formula	symmetry	case	method	remark	result
cubic Cl3KMg	-	-	r2SCAN + spin-orbit coupling	-	spin-orbit splitting energy Δ0 of the valence band 0.067 eV; valence-band spin-splitting energy 0.00 meV; valence-band linear Rashba/Dresselhaus spin-splitting coefficient 0.00 eV Å; spin splitting of the conduction band 0.00 meV; spin-splitting strength α in the conduction band 0.00 eV Å
magnesium tungsten nitride MgWN2	P6_3/mmc, hexagonal	-	HSE06 hybrid DFT	-	formation energy -1.0 eV atom⁻¹
Cr4FeAl5	P4/mmm	-	MACE-MPA-0 (machine-learned potential)	-	lowest optical phonon frequency at Γ (imaginary shown as negative) 98.67 cm⁻¹
hafnium beryllium boride HfBeB	P-6m2, hexagonal	-	r2SCAN meta-GGA	-	absolute value of the nuclear quadrupole coupling constant of beryllium 0.254 MHz; frequency of the uppermost Be NQR line 0.127 MHz; EFG tensor eigenvalue Vzz for B 0.34 ×10²¹ V/m²; EFG asymmetry parameter η at the B site 0.00; absolute value of the nuclear quadrupole coupling constant of boron 0.336 MHz; frequency of the uppermost B NQR line 0.168 MHz
intermetallic IrPd2Zn8	Immm, orthorhombic	-	r2SCAN meta-GGA	-	imaginary part of the dielectric constant due to interband transitions at 3 eV 12; imaginary part of the dielectric constant due to interband transitions at 5 eV 8.3
PrCoIn5	P4/mmm	-	r2SCAN meta-GGA	-	total moment (4f moments not included) 0.00 μB per formula unit
Li2MnGe3O8	R-3m	-	HSE06 hybrid DFT	-	calculated Eg^dir 2.93 eV
Fr2ZnTiS4	Fddd	-	r2SCAN+rVV10	-	absolute value of the nuclear quadrupole coupling constant of sulfur 9.10 MHz; frequency of the uppermost S NQR line 4.56 MHz
xenotime-type AsHoO4	-	-	r2SCAN+rVV10	-	energy separation to the next conduction band at the CBM 2.11 eV; minimum splitting between the top two valence bands near the VBM 0.00 eV; effective hole mass mh* along the direction of smallest mass 2.39 m_0; effective hole mass mh* along the direction of largest mass 5.66 m_0; depth of the highest opposite-spin valence state below the valence band maximum 0.00 eV; energy separation between the highest and second-highest valence bands at the VBM k-point 0.32 eV
intermetallic Ca2Ir2Sn	Immm, orthorhombic	-	r2SCAN meta-GGA	-	spectral extent of optical hyperbolicity 0.00 eV; mean imaginary dielectric constant ε₂ due to interband transitions at wavelengths of 800 to 2500 nm 14
intermetallic TaV2Ru	F-43m, cubic	-	r2SCAN meta-GGA	-	Ta–Ru nearest-neighbor distance 2.66 Å; Ta–V nearest-neighbor distance 2.66 Å; minimum V–V interatomic distance 2.66 Å
Ca5SeTe4	Immm, orthorhombic	600 K	r2SCAN+rVV10	-	cubic anharmonicity of the forces at classical thermal amplitudes as a percentage of the harmonic term 29; percentage share of four-phonon interactions in the scattering of heat-conducting phonons 16; Wigner coherence term as a percentage of total κL 8
indium gallium aluminum oxide InGaAl2O6	C2/c, monoclinic	600 K	r2SCAN meta-GGA	-	phonon thermal conductivity in the a direction inside one 100 nm grain 2.6 W/(m K); b-axis lattice thermal conductivity of a single 100 nm grain 2.1 W/(m K); phonon thermal conductivity in the c direction inside one 100 nm grain 3.5 W/(m K)
sodium zinc tin selenide Na2ZnSnSe4	I-42m, tetragonal	-	DFT (PBEsol)	-	bulk modulus 33 GPa
tetragonal La4Ni3O10	-	-	r2SCAN meta-GGA	the magnetic order is undecided	max. atomic moment 1.27 μB; Js 0.05 T; magnitude of the spin polarisation of the Fermi-level density of states 24 %; energy gain of the FM state over the most stable alternative spin configuration -6 meV per magnetic atom
amorphous Ge14Sb36Te50	-	-	r2SCAN+rVV10	a learned potential made the glass	ε∞ 22.5; static dielectric constant (electronic + ionic) 54.3